Calculated properties

HgPuO2(TeO3)2 [C2/m]
functional: r2SCAN+rVV10
sizes of spin moments (with spin-orbit coupling, Pu): 1.54 μB